Mg<sub>3</sub>MoO<sub>6</sub> (R3)
functional: r2SCAN+U
net moment per formula unit: 0.00 μB

nickel tungstate (NiWO<sub>4</sub>) (Pc)
functional: r2SCAN+U+rVV10
total magnetic moment per formula unit: 0.00 Bohr magnetons

inverse perovskite Ca<sub>3</sub>SnO
functional: r2SCANh
net moment per formula unit: 0.00 μB

CrCo<sub>5</sub> (Cmmm)
functional: DFT (r2SCAN)
remark: another spin order may be lower
total magnetic moment per formula unit: 8.75 Bohr magnetons